Simulation summary

[Boltzmann equation in r²SCAN+rVV10] ZnBeSe2 [I-42d, No. 122], temperature: 300: average κ_lat (r2SCAN+vdW, 300 K) = 18.6 W/m-K, smallest principal value of the lattice thermal conductivity tensor at 300 K from the Boltzmann transport equation with r²SCAN = 18.22 W/m-K, ratio of κL in the most conductive direction to that in the least conductive at 300 K (Boltzmann transport, r²SCAN) = 1.03, r2SCAN Boltzmann-equation mean phonon linewidth relative to frequency at 300 K = 0.51 %, Wigner coherence term as a fraction of the total lattice thermal conductivity at 300 K (r2SCAN, Boltzmann transport) = 0.91 %
[Boltzmann equation in r²SCAN+rVV10] Mo3B2S9 [P-62m, No. 189], temperature: 300: average κ_lat (r2SCAN+vdW, 300 K) = 30.0 W/m-K, smallest principal value of the lattice thermal conductivity tensor at 300 K from the Boltzmann transport equation with r²SCAN = 1.17 W/m-K, ratio of κL in the most conductive direction to that in the least conductive at 300 K (Boltzmann transport, r²SCAN) = 37.95, r2SCAN Boltzmann-equation mean phonon linewidth relative to frequency at 300 K = 1.11 %, Wigner coherence term as a fraction of the total lattice thermal conductivity at 300 K (r2SCAN, Boltzmann transport) = 3.78 %